Simulation summary

According to r²SCAN, GdGa<sub>18</sub>B<sub>5</sub>N<sub>24</sub> (P1, triclinic) has a conventional cell volume of 507.8 Å³ and a number of atoms in the cell of 48.
According to r2SCAN+rVV10, Na3Al3Sb4 (I-43d) has a unit cell volume (Z = 4) of 1006 Å³ and a volume per atom of 25.14 Å³.
According to r²SCAN, AlWO<sub>3</sub> (R-3, rhombohedral) has a unit cell volume (hexagonal axes, Z = 6) of 288.9 Å³.
According to PBEsol, ScHfV<sub>2</sub>P<sub>2</sub> (I4mm, tetragonal) has a unit-cell volume (Z = 2) of 176.7 Å³.
According to PBEsol, CuInTe<sub>2</sub> (copper indium telluride) (Pmn2<sub>1</sub>, orthorhombic) has a unit cell volume of 237.4 Å³ and a number of atoms in the cell of 8.
According to r2SCAN+rVV10, SrSnS<sub>2</sub> (Amm2, orthorhombic) has a conventional cell volume of 196.4 Å³ and a number of formula units Z of 2.
At the HISS level, wurtzite-stannite Cu2HgGeS4 (Pmn21) shows a volume of the unit cell (Z = 2) of 319.0 Å³.
According to r²SCAN, CaSb<sub>2</sub>O<sub>4</sub> (Pbcm, orthorhombic) has a unit cell volume (28 atoms) of 480.2 Å³ and a volume per atom of 17.15 Å³.
At the r²SCAN level, In3GaAs3P (Cm) shows a unit cell volume of 420.3 Å³ and a number of formula units Z of 2.
According to r²SCAN, Na<sub>3</sub>Cu<sub>2</sub>IrO<sub>6</sub> (C2/m, monoclinic) has a volume of the conventional unit cell of 251.3 Å³ and a number of formula units Z of 2.
According to PBEsol, BAl2AsSb2 (I-4m2) has a cell volume V (12 atoms) of 278.9 Å³.
At the vdW-DF-cx level, SrInBi2 (C2/m) shows a volume of the conventional unit cell of 247.5 Å³, a number of atoms in the cell of 8 and a volume per atom of 30.93 Å³.